First-principles data

With r2SCAN+U, we obtain for Cr2NiO7 (space group No. 14) (temperature: 300) (remark: without scattering by spins) a phonon thermal conductivity κph in the direction where it is highest, from the Boltzmann equation with r2SCAN+U at 300 K of 1.89 W/(m K), an average lattice thermal conductivity of the isotopically pure crystal at 300 K (BTE, r2SCAN+U) of 1.49 W/(m K), a lattice thermal conductivity along the b axis at 300 K (BTE, r2SCAN+U) of 1.24 W/(m K) and a lattice thermal conductivity along the c axis at 300 K (BTE, r2SCAN+U) of 1.41 W/(m K).